First-principles data

V6PtGa [Pm-3] by r²SCAN → Ga quadrupolar coupling magnitude 0.896 MHz, highest nuclear quadrupole resonance frequency of gallium 0.448 MHz
Rb₃Dy₃TeS₈ [R3̄m, rhombohedral] by r²SCAN+rVV10 → S 3p orbital occupancy per atom 4.8, normalized first moment of the occupied S 3p projected density of states about the VBM -1.79 eV
Sr₄MgZn [P4/mmm, tetragonal] by r²SCAN → ħω_p (intraband, unscreened) 3.42 eV, minimum unscreened plasma energy over polarizations 3.17 eV, lowest volume plasmon energy Ep 8.74 eV, plasmonic quality factor −ε1/ε2 at 633 nm 1.4, opaque-surface solar absorptance α_sol 33 %, daylight transmittance of a 10 nm film 60 %
trirutile Cr₂TeO₆ by r²SCAN+U → Cr 3d orbital occupancy per atom 4.0, normalized first moment of the occupied Cr 3d projected density of states about the VBM -2.31 eV, Te 5s orbital occupancy per atom 0.7, normalized first moment of the occupied Te 5s projected density of states about the VBM -10.61 eV, Te 5p orbital occupancy per atom 1.2, normalized first moment of the occupied Te 5p projected density of states about the VBM -6.59 eV
alpha-Nb₃Br₈ by r²SCAN+rVV10 shifted to the HSE06 gap → calculated excess of the optical onset over the energy gap 0.10 eV, direct absorption edge (α = 10 μm⁻¹) 1.50 eV, α_dir(589 nm) 5.0 per μm, theoretical maximum power conversion efficiency of a 0.5 μm thick solar cell from direct absorption 25.6 %
stannite Cu₂CdGeS₄ by GGA-PBEsol → lowest zone-center optical phonon frequency (negative if imaginary) 58.95 cm^-1
YFeRu [Imma, orthorhombic], 99Ru Mössbauer spectrum by r²SCAN → Ru isomer shift δ (vs. Ru metal) 0.10 mm/s, Ru quadrupole interaction eQV_zz -0.49 mm/s, ruthenium electric field gradient (Vzz) -6.39 ×10²¹ V/m², asymmetry parameter η of the Ru EFG tensor 0.03
RuNbO₄ [I4₁md, tetragonal] by r²SCAN → average Bader volume of Ru 11.3 Å³, average Bader volume of Nb 9.1 Å³, average Bader volume of O 11.7 Å³
Ba₂IrO₅ [Pnma, orthorhombic], temperature: 300 by Boltzmann equation in r²SCAN+rVV10 → mean ratio of phonon line width to phonon frequency at room temperature (DFT-BTE, r2SCAN) 2.51 %, relative coherence contribution to the lattice thermal conductivity at room temperature (BTE, r2SCAN) 13.66 %
Na₂C₂O₄N₈·3H₂O [C2, monoclinic] by r²SCAN (remark: signs depend on the cell's orientation) → piezoelectric coefficient e34 0.05 C m⁻², piezoelectric coefficient e36 0.02 C m⁻²
C₁₂H₁₈MnO₁₄S₂ [P1̄, triclinic] by HSE → calculated direct gap Eg^dir 3.06 eV
ErRuSi [Pnma, orthorhombic] by r²SCAN → reflectance at 450 nm 44 %, reflectance at 550 nm 46 %, reflectance at 633 nm 49 %, reflectance at 650 nm 50 %
Nb2PtSe2S4 [C2/m], at 300 K by r²SCAN+rVV10 → median heat-carrier speed in the most thermally conductive direction 2.5 km s⁻¹, median lifetime of heat-carrying phonons along the direction of highest thermal conductivity 14 ps
Ba3SnP3 [P21/c], (010) surface, ending in Sn over P, from the bulk band edges by r²SCAN+rVV10 → surface ionisation energy 3.6 eV
NdAsS [Pnma] by r²SCAN → volume per atom 23 Å³ per atom
NiAu₅In₄ [C2/m, monoclinic] by r²SCAN → volume per atom 20 Å³ per atom
La(H₂PO₂)₃ [P1̄, triclinic], 300 K by r²SCAN → κL 1.4 W m-1 K-1, lattice thermal conductivity without isotope scattering 1.4 W m-1 K-1, lattice thermal conductivity including grain-boundary scattering (100 nm grains) 1.2 W m-1 K-1, thermal diffusivity of the lattice 0.80 mm²/s, CV 1.77 MJ/(m³ K)
ZnGa₂ON₂ [P3m1, trigonal] by r²SCAN → ε_elec from r2SCAN 5.13
Ca₂IrC [P4/mmm, tetragonal] by r²SCAN → reflectance trough wavelength 470 nm, minimum reflectance of the dip 30 %
Ba7Bi3O2 [I4/mmm] by r²SCAN+rVV10 → reflectance at 450 nm 33 %, reflectance at 550 nm 34 %, reflectance at 633 nm 30 %, reflectance at 650 nm 30 %
CaRu2Zn2B [P4/mmm] by PET-OMat-S (machine-learned potential) → lowest zone-center optical phonon frequency (negative if imaginary) 105.9 cm^-1
HfAl₄GeSb [P2₁/c, monoclinic] by r²SCAN → ρ 5.52 g/cm³, energy relative to competing phases 82 meV per atom, cohesive energy 4.13 eV per atom, total density of states (TDOS) at EF 0.20 per eV per atom
Y₂CoGe₃ [Cm, monoclinic] by GGA-PBEsol (remark: without LO-TO splitting) → highest optical phonon frequency at Γ 301 cm^-1
K₂Na₃P₃O₁₀ [C2/c, monoclinic] by r²SCAN → maximum polar LO phonon wavenumber 1240 cm^-1